First-principles data

Calculations on holes in trigonal Se in P3121 with r2SCAN + SOC (remark: The undoped crystal's own electrons and holes change the coefficient by 10 μV/K or more up to 10¹⁸ per cm³ at 900 K, and the second set's often at heavier doping and lower temperature too. Those values hang on the gap, and on giving electrons and holes the same relaxation time. r2SCAN usually makes a gap too narrow. HSE06 gives these bands a gap of 1.54 eV) yield a highest power factor over relaxation time (300 K) of 40 ×10¹⁰ W/(m K² s), a highest power factor over relaxation time (600 K) of 71 ×10¹⁰ W/(m K² s) and a highest power factor over relaxation time (900 K) of 96 ×10¹⁰ W/(m K² s). With HSE06 + SOC, we obtain for conduction-band electrons in ordered In0.5Ga2.5As2 in R3m, no. 160 a highest power factor over relaxation time (900 K) of 0.64 ×10¹⁰ W/(m K² s). With HSE06 + SOC, we obtain for holes in celestine (strontium sulfate) in Pnma, no. 62 a highest power factor over relaxation time (300 K) of 12 ×10¹⁰ W/(m K² s), a highest power factor over relaxation time (600 K) of 17 ×10¹⁰ W/(m K² s) and a highest power factor over relaxation time (900 K) of 18 ×10¹⁰ W/(m K² s). Calculations on holes in KCN (potassium cyanide) in Pmmn, no. 59 with r2SCAN + SOC yield a highest power factor over relaxation time (300 K) of 7.8 ×10¹⁰ W/(m K² s), a highest power factor over relaxation time (600 K) of 18 ×10¹⁰ W/(m K² s) and a highest power factor over relaxation time (900 K) of 23 ×10¹⁰ W/(m K² s). With HSE06 + SOC, we obtain for conduction-band electrons in MgZnPtO4 in Imma, no. 74 a highest power factor over relaxation time (with a coefficient of at least 100 microvolt per K, 300 K) of 3.0 ×10¹⁰ W/(m K² s). Calculations on holes in SrCa2PN in P4/mmm, no. 123 with r2SCAN + SOC (remark: The undoped crystal's own electrons and holes change the coefficient by 10 μV/K or more up to 10¹⁸ per cm³ at 900 K, and the second set's often at heavier doping and lower temperature too. Those values hang on the gap, and on giving electrons and holes the same relaxation time. r2SCAN usually makes a gap too narrow. HSE06 gives these bands a gap of 1.17 eV) yield a highest power factor over relaxation time (300 K) of 4.9 ×10¹⁰ W/(m K² s), a highest power factor over relaxation time (600 K) of 17 ×10¹⁰ W/(m K² s) and a highest power factor over relaxation time (900 K) of 36 ×10¹⁰ W/(m K² s). With HSE06 + SOC, we obtain for conduction-band electrons in BaBiVO5 in P-1, no. 2 a highest power factor over relaxation time (300 K) of 10 ×10¹⁰ W/(m K² s), a highest power factor over relaxation time (600 K) of 15 ×10¹⁰ W/(m K² s) and a highest power factor over relaxation time (900 K) of 15 ×10¹⁰ W/(m K² s). With r2SCAN + SOC, we obtain for conduction-band electrons in RuSi2 in Cmce, no. 64 (remark: The undoped crystal's own electrons and holes change the coefficient by 10 μV/K or more up to 10¹⁸ per cm³ at 600 K and up to 10¹⁹ at 900 K, and the second set's often at heavier doping and lower temperature too. Those values, of which some even have their sign reversed, hang on the gap, and on giving electrons and holes the same relaxation time. HSE06 gives these bands a gap of 1.13 eV) a highest power factor over relaxation time (300 K) of 21 ×10¹⁰ W/(m K² s), a highest power factor over relaxation time (600 K) of 39 ×10¹⁰ W/(m K² s) and a highest power factor over relaxation time (900 K) of 48 ×10¹⁰ W/(m K² s). With r2SCAN + SOC, we obtain for electrons in BaMgO2 in P4/nmm a highest power factor over relaxation time (300 K) of 3.4 ×10¹⁰ W/(m K² s), a highest power factor over relaxation time (600 K) of 9.5 ×10¹⁰ W/(m K² s) and a highest power factor over relaxation time (900 K) of 17 ×10¹⁰ W/(m K² s). Calculations on conduction-band electrons in ordered Mg0.5Zn0.5Se in P-4m2, no. 115 with r2SCAN + SOC yield a highest power factor over relaxation time (300 K) of 1.7 ×10¹⁰ W/(m K² s), a highest power factor over relaxation time (600 K) of 4.6 ×10¹⁰ W/(m K² s) and a highest power factor over relaxation time (900 K) of 8.2 ×10¹⁰ W/(m K² s). With r2SCAN + SOC, we obtain for conduction-band electrons in Ag2GeTe2S in Cmc21, no. 36 (remark: The undoped crystal's own electrons and holes change the coefficient by 10 μV/K or more up to 10¹⁹ per cm³ at 600 K and up to 10²⁰ at 900 K, and the second set's often at heavier doping and lower temperature too. Those values hang on the gap, and on giving electrons and holes the same relaxation time. r2SCAN usually makes a gap too narrow. HSE06 gives these bands a gap of 0.62 eV) a highest power factor over relaxation time (with a coefficient of at least 100 microvolt per K, 300 K) of 1.3 ×10¹⁰ W/(m K² s). With r2SCAN + SOC, we obtain for conduction-band electrons in CaNb2O3(PO4)2 in C2/c, no. 15 a highest power factor over relaxation time (300 K) of 15 ×10¹⁰ W/(m K² s), a highest power factor over relaxation time (600 K) of 24 ×10¹⁰ W/(m K² s) and a highest power factor over relaxation time (900 K) of 29 ×10¹⁰ W/(m K² s). Calculations on conduction-band electrons in BaGa2Sb2O7 in R32, no. 155 with HSE06 + SOC yield a highest power factor over relaxation time (300 K) of 14 ×10¹⁰ W/(m K² s), a highest power factor over relaxation time (600 K) of 27 ×10¹⁰ W/(m K² s) and a highest power factor over relaxation time (900 K) of 36 ×10¹⁰ W/(m K² s). Calculations on conduction-band electrons in ordered MgTe0.75S0.25 in Pmn21, no. 31 with r2SCAN + SOC yield a highest power factor over relaxation time (with a coefficient of at least 100 microvolt per K, 300 K) of 1.9 ×10¹⁰ W/(m K² s) and a highest power factor over relaxation time (with a coefficient of at least 100 microvolt per K, 600 K) of 5.7 ×10¹⁰ W/(m K² s). Calculations on conduction-band electrons in KH3PO3F in P21/c, no. 14 with HSE06 + SOC yield a highest power factor over relaxation time (300 K) of 10 ×10¹⁰ W/(m K² s), a highest power factor over relaxation time (600 K) of 22 ×10¹⁰ W/(m K² s) and a highest power factor over relaxation time (900 K) of 29 ×10¹⁰ W/(m K² s). With HSE06 + SOC, we obtain for holes in ordered Mg0.5Hg0.5Te in I-42d, no. 122 a highest power factor over relaxation time (300 K) of 6.5 ×10¹⁰ W/(m K² s), a highest power factor over relaxation time (600 K) of 18 ×10¹⁰ W/(m K² s) and a highest power factor over relaxation time (900 K) of 34 ×10¹⁰ W/(m K² s). With HSE06 + SOC, we obtain for electrons in HfTiO4 in P21212 a highest power factor over relaxation time (300 K) of 13 ×10¹⁰ W/(m K² s), a highest power factor over relaxation time (600 K) of 22 ×10¹⁰ W/(m K² s) and a highest power factor over relaxation time (900 K) of 26 ×10¹⁰ W/(m K² s). With HSE06 + SOC, we obtain for holes in CdZn4Se4S in Imm2 a highest power factor over relaxation time (300 K) of 7.1 ×10¹⁰ W/(m K² s), a highest power factor over relaxation time (600 K) of 22 ×10¹⁰ W/(m K² s) and a highest power factor over relaxation time (900 K) of 46 ×10¹⁰ W/(m K² s). Calculations on holes in BiGa2O2(AsO4) in C2/c, no. 15 with r2SCAN + SOC yield a highest power factor over relaxation time (300 K) of 9.7 ×10¹⁰ W/(m K² s), a highest power factor over relaxation time (600 K) of 17 ×10¹⁰ W/(m K² s) and a highest power factor over relaxation time (900 K) of 21 ×10¹⁰ W/(m K² s). Calculations on conduction-band electrons in Ba3Hf2TiO9 in P-3m1, no. 164 with r2SCAN + SOC yield a highest power factor over relaxation time (300 K) of 24 ×10¹⁰ W/(m K² s), a highest power factor over relaxation time (600 K) of 54 ×10¹⁰ W/(m K² s) and a highest power factor over relaxation time (900 K) of 70 ×10¹⁰ W/(m K² s). With r2SCAN + SOC, we obtain for conduction-band electrons in 2H-tin(IV) sulfide a highest power factor over relaxation time (300 K) of 21 ×10¹⁰ W/(m K² s), a highest power factor over relaxation time (600 K) of 52 ×10¹⁰ W/(m K² s) and a highest power factor over relaxation time (900 K) of 82 ×10¹⁰ W/(m K² s). Calculations on electrons in AgCu(BF4)2 in P-3m1 with HSE06 + SOC yield a highest power factor over relaxation time (300 K) of 3.4 ×10¹⁰ W/(m K² s), a highest power factor over relaxation time (600 K) of 9.5 ×10¹⁰ W/(m K² s) and a highest power factor over relaxation time (900 K) of 17 ×10¹⁰ W/(m K² s). Calculations on holes in Sr2Ca2Bi2O in I4/mmm, no. 139 with HSE06 + SOC yield a highest power factor over relaxation time (300 K) of 4.9 ×10¹⁰ W/(m K² s), a highest power factor over relaxation time (600 K) of 13 ×10¹⁰ W/(m K² s) and a highest power factor over relaxation time (900 K) of 20 ×10¹⁰ W/(m K² s). Calculations on electrons in AgPSe3F6 in C2/m with r2SCAN + SOC yield a highest power factor over relaxation time (300 K) of 5.7 ×10¹⁰ W/(m K² s), a highest power factor over relaxation time (600 K) of 7.3 ×10¹⁰ W/(m K² s) and a highest power factor over relaxation time (900 K) of 8.3 ×10¹⁰ W/(m K² s).